When orthorhombic C3H10N2O2 in No. 33 is calculated with r2SCAN+rVV10 shifted to the HSE06 gap, the onset of direct absorption at 1 per μm is 6.67 eV, the calculated onset above band gap is 0.36 eV, the onset of direct absorption at 10 per μm is 7.25 eV, the direct absorption at 589 nm is 0.00 per μm and the efficiency of an ideal solar cell 0.5 μm thick by direct absorption is 0.0 %.
When triclinic CaNiP2O7 in No. 2 is calculated with r2SCAN+U shifted to the HSE06 gap, the onset of direct absorption at 1 per μm is 5.76 eV, the calculated onset above band gap is 0.06 eV, the onset of direct absorption at 10 per μm is 6.72 eV, the direct absorption at 589 nm is 0.00 per μm and the efficiency of an ideal solar cell 0.5 μm thick by direct absorption is 0.0 %.
When monoclinic RaTeO3 in No. 11 is calculated with r2SCAN shifted to the HSE06 gap, the onset of direct absorption at 1 per μm is 4.18 eV, the calculated onset above band gap is 0.11 eV, the onset of direct absorption at 10 per μm is 4.87 eV, the direct absorption at 589 nm is 0.00 per μm and the efficiency of an ideal solar cell 0.5 μm thick by direct absorption is 0.0 %.
We ran r2SCAN shifted to the HSE06 gap on monoclinic K3La2NdO6 in No. 12 (remark: 4f levels left out) and found that its onset of direct absorption at 1 per μm is 5.22 eV, its calculated onset above band gap is 0.02 eV, its onset of direct absorption at 10 per μm is 5.56 eV, its direct absorption at 589 nm is 0.00 per μm and its efficiency of an ideal solar cell 0.5 μm thick by direct absorption is 0.0 %.